With r2SCAN+U+rVV10, we obtain for triclinic HgMoCl₅ (P-1) a calculated Eg^dir of 3.52 eV and a bandgap calculated with spin–orbit coupling (SOC) of 3.40 eV.
With HSE06, we obtain for Pb on the Li site (Pb_Li) (site 2 of 5) in triclinic Li₄WO₅ (P-1) (1 out of 16) (remark: doubtful: it includes the strain energy of another functional's geometry) a substitution energy E_sub of 5.88 eV.